DFT results

* Sm2Pd2Pb (No. 127): r2SCAN meta-GGA TCR at room temperature 0.34 % per K, 77 K resistivity 7.1 μΩ·cm, ρ_wire (8 nm, 300 K, best of three axes) 30 μΩ·cm, current-weighted average electron MFP ⟨ℓ⟩ at room temperature 5.6 nm, Drude scattering time τ at room temperature 9.3 fs, carrier thermal conductivity at room temperature according to the Wiedemann–Franz law 22 W/m-K